According to r2SCAN, NdScGe in I4/mmm has a volume of the unit cell (Z = 4) of 298.0 Å³.

According to SevenNet-0 (machine-learned potential), BaSrO4 in No. 12 has a volume of the unit cell of 196.3 Å³ and a number of formula units Z of 2.

At the PBE+U level, La2MnVO6 in No. 14 shows a volume of the unit cell of 258.4 Å³ and a number of atoms in the cell of 20.

At the MACE-MPA-0+D3(BJ) (machine-learned potential) level, Ga3BN4 in No. 215 shows a volume of the unit cell (Z = 1) of 77.55 Å³ and a volume per atom of 9.694 Å³.

At the PBE level, PbSi2N4 in No. 122 shows a volume of the unit cell of 337.6 Å³, a number of atoms in the cell of 28 and a volume per atom of 12.06 Å³.

According to PET-OMat-S (machine-learned potential), Li2ClI in R-3m has a volume of the unit cell (hexagonal axes) of 266.0 Å³, a number of formula units Z of 3 and a volume per atom of 22.17 Å³.

At the PBE level, Na3AsSe4 in No. 114 shows a volume of the unit cell of 412.4 Å³, a number of atoms in the cell of 16 and a volume per atom of 25.77 Å³.

According to PET-OMat-S+D3(BJ) (machine-learned potential), SrMg2N2 in No. 164 has a volume of the unit cell of 71.08 Å³, a number of formula units Z of 1 and a volume per atom of 14.22 Å³.

According to HSE06, Fe5Ni in P4/mmm (remark: not the ground state) has a volume of the unit cell of 74.18 Å³ and a number of atoms in the cell of 6.

According to optB88-vdW, Hf2IrPtCu2Al2 in No. 115 has a volume of the unit cell (8 atoms) of 125.8 Å³.

According to WC, KC2N2Br in No. 12 has a volume of the unit cell of 304.4 Å³, a number of atoms in the cell of 12 and a volume per atom of 25.37 Å³.

According to r2SCAN, MoGa2 in Cmcm has a volume of the unit cell (12 atoms) of 181.1 Å³ and a volume per atom of 15.09 Å³.

At the SOGGA level, Sr2AuAs in No. 225 shows a volume of the unit cell (Z = 4) of 419.9 Å³.

According to B3LYP, Ni3(BO3)2 in Pnnm has a volume of the unit cell of 206.1 Å³ and a number of atoms in the cell of 22.

At the PET-OMat-S (machine-learned potential) level, VMnCo4Ga2 in No. 166 shows a volume of the unit cell (hexagonal axes, 48 atoms) of 572.3 Å³.

At the r2SCAN level, SrTiNb2N5 in No. 11 shows a volume of the unit cell of 475.6 Å³, a number of formula units Z of 4 and a volume per atom of 13.21 Å³.

At the SevenNet-0 (machine-learned potential) level, L10 MnGa in P4/mmm shows a volume of the unit cell (Z = 1) of 26.95 Å³.

According to SCAN+rVV10, Nb2O5 in No. 11 has a volume of the unit cell (14 atoms) of 171.2 Å³.

At the r²SCANh level, BaTi6O13 in No. 12 shows a volume of the unit cell of 518.8 Å³ and a number of atoms in the cell of 40.

According to HSE06, Sn7Si3 in R3m has a volume of the unit cell (hexagonal axes) of 905.5 Å³ and a number of formula units Z of 3.

According to vdW-DF2, Ga2InNAs2 in No. 156 has a volume of the unit cell (12 atoms) of 281.3 Å³.

At the PBE level, CaCH2O3Cl in No. 12 shows a volume of the unit cell (Z = 4) of 394.9 Å³.

At the PET-OMat-S (machine-learned potential) level, Pt2GeSi in Pmc21 shows a volume of the unit cell (8 atoms) of 128.7 Å³ and a volume per atom of 16.08 Å³.

According to r2SCAN, MoIrPt8 in P4/m has a volume of the unit cell (Z = 1) of 151.2 Å³.

According to r²SCAN+U+rVV10, PdV2Br6 in No. 162 has a volume of the unit cell (9 atoms) of 229.8 Å³.

According to r2SCAN, Tm6Cu16Al7 in No. 225 has a volume of the unit cell of 1788 Å³, a number of formula units Z of 4 and a volume per atom of 15.41 Å³.

According to PBEsol, In2Ga3P5 in No. 44 has a volume of the unit cell (20 atoms) of 441.9 Å³.

At the r2SCAN level, KNOF2 in No. 62 shows a volume of the unit cell (20 atoms) of 313.8 Å³.

At the PBEsol level, LiFeMn2O6 in R3 shows a volume of the unit cell (hexagonal axes) of 274.5 Å³ and a number of atoms in the cell of 30.

At the MS2 level, CuAu-ordered CuInTe2 in No. 115 shows a volume of the unit cell (Z = 1) of 117.6 Å³ and a volume per atom of 29.40 Å³.

According to SevenNet-l3i5 (machine-learned potential), FeCoNi2B2 in No. 42 has a volume of the unit cell of 212.0 Å³ and a number of formula units Z of 4.

At the EAM (force field) level, Mg3AuAg2 in P4/mmm shows a volume of the unit cell of 116.8 Å³ and a number of formula units Z of 1.